## CsInSb (C2/m, monoclinic)
r2SCAN+rVV10 results
band gap pressure coefficient: 37.3 meV/GPa
calculated derivative of the band gap with respect to ln V: -0.82 eV
calculated direct-gap volume deformation potential aV: -0.87 eV
K: 22.0 GPa

## CaGe4O9 (C2, monoclinic), temp. 300 K
r²SCAN results
lattice contribution to the thermal conductivity: 4.7 W/(m K)
isotope-pure lattice thermal conductivity (LTC): 4.8 W/(m K)
κL at 100 nm grain size: 3.5 W/(m K)
thermal diffusivity of the lattice: 1.9 mm²/s
isochoric heat capacity Cv: 2.44 MJ/(m³ K)
anharmonic phonon line width in % of frequency (heat-capacity-weighted average): 1.9